DFT-HSE06 predicts that LiCa2NpO6 (space group #146) has a theoretical band gap of 3.13 eV. HISS+SOC predicts that antiperovskite Sr3PbO (+2% biaxial strain in the (110) plane) (remark: doubtful: so small a gap may close between the k-points) has a theoretical band gap of 0.03 eV.